DFT results

anti-CdCl2-type Cs2O (space group R-3m); DFT (LDA); cell volume (hexagonal axes, 9 atoms) 267.5 Å³; volume per atom 29.72 Å³
Pb₂AsNbO₆ (space group Pmm2); DFT-PBEsol; unit cell volume 143.9 Å³; number of formula units Z 1; volume per atom 14.39 Å³
TiTa₂C₃ (space group Cmcm); PET-OMat-S (machine-learned potential); conventional cell volume (Z = 4) 262.1 Å³
BiInS₂Te (space group Imm2); DFT (r2SCAN); unit cell volume (Z = 4) 723.4 Å³
Sm2TiAlO6 (space group R-3); DFT-PBE; cell volume V (hexagonal axes, Z = 3) 341.6 Å³; volume per atom 11.39 Å³
Zr₂O₃(CO₃) (space group P2₁/c); r2SCAN+rVV10; unit cell volume (Z = 4) 394.2 Å³
PtTiSi2 (space group Pmn21); DFT-PBE; unit-cell volume (8 atoms) 124.2 Å³; volume per atom 15.53 Å³
KTlGeCl₆ (space group F4̄3m); PET-OMat-S (machine-learned potential); unit cell volume 1014 Å³; number of atoms in the cell 36
TaMoN2 (space group P-6m2); revTPSS; unit cell volume (4 atoms) 41.88 Å³
MoSn2O6 (space group P42/mnm); PET-OMat-S (machine-learned potential); cell volume V (Z = 2) 222.8 Å³; volume per atom 12.38 Å³
TiPdNiAu (space group I4̄m2); EAM (force field); volume of the conventional unit cell 123.2 Å³; number of atoms in the cell 8
CaCl2 (space group Fm-3m); r2SCAN+rVV10; unit cell volume (Z = 4) 295.8 Å³; volume per atom 24.65 Å³